Simulation summary

cubic HfCa₆O₈ in Fm3̄m, No. 225, Ca interstitial, in the growth that favours it most by r2SCAN with HSE06 band edges (remark: further charges may be stable) => midgap formation energy -2.37 eV
trigonal MoWSeS₃ in P3m1, No. 156, Se vacancy defect, site 1a at 0 0 0.81, in the growth that favours it most by r2SCAN+rVV10 with HSE06 band edges => midgap formation energy 1.48 eV